Calculated properties

Compound; Symmetry; Theory; Remark; Result
NiFe₂SiO₆; P2₁/c; r2SCAN+U; the magnetic order is undecided; total magnetic moment 2.0 μB per formula unit
Fe2Ge; P63/mmc; GGA-PBEsol; another spin order may be lower; magnetic moment 3.44 μB per formula unit
SrPt2B2C; I4/mmm; r²SCAN; -; magnetic moment 0.00 μB/formula unit
niobium osmium antimonide NbOsSb; F-43m; GGA-PBE; -; magnetic moment 0.00 μB per formula unit
intermetallic SrCaZn₂; Pmc2₁; r²SCAN; -; net moment 0.00 μB/formula unit
lanthanum tin oxide La₂Sn₂O₇; P2₁/c; r²SCAN; -; total magnetic moment 0.00 μB/formula unit
niobium chromium tin silicide Nb₈Cr₂Sn₃Si₃; Fmm2; GGA-PBE; -; net magnetic moment 0.00 μB per formula unit
LiBaSrPt3; R3m; rev-vdW-DF2; -; magnetic moment per formula unit 0.00 μB